Q: What does r²SCAN+rVV10 give for amorphous Ta₂₂.₁Bi₉O₆₈.₈ (remark: a learned potential made the glass; this method failed its lab check; its conductivities tend to be low)?
A: The κAF at 100 K is 0.325 W/m-K, the κAF at 150 K is 0.437 W/m-K, the κAF at 200 K is 0.522 W/m-K, the κAF at 250 K is 0.584 W/m-K, the κAF at 400 K is 0.688 W/m-K and the κAF at 500 K is 0.722 W/m-K.

Q: What does r²SCAN+rVV10 give for amorphous Al₁₀.₆Hf₁₀.₂Y₈Zr₇.₇O₆₃.₆ (remark: a learned potential made the glass; this method failed its lab check; its conductivities tend to be low)?
A: The κAF at 100 K is 0.423 W/m-K, the κAF at 150 K is 0.603 W/m-K, the κAF at 200 K is 0.738 W/m-K, the κAF at 250 K is 0.836 W/m-K, the κAF at 400 K is 0.996 W/m-K and the κAF at 500 K is 1.05 W/m-K.

Q: What does r²SCAN+rVV10 give for amorphous AsSe (atomic ratio As:Se = 24:76) (remark: a learned potential made the glass; this method failed its lab check; its conductivities tend to be low)?
A: The κAF at 600 K is 0.144 W/m-K.

Q: What does r²SCAN+rVV10 give for amorphous Ti₂₂.₅Nb₆Al₄.₆O₆₆.₉ (remark: a learned potential made the glass; this method failed its lab check; its conductivities tend to be low)?
A: The κAF at 100 K is 0.502 W/m-K, the κAF at 150 K is 0.741 W/m-K, the κAF at 200 K is 0.916 W/m-K, the κAF at 250 K is 1.04 W/m-K, the κAF at 400 K is 1.25 W/m-K and the κAF at 500 K is 1.32 W/m-K.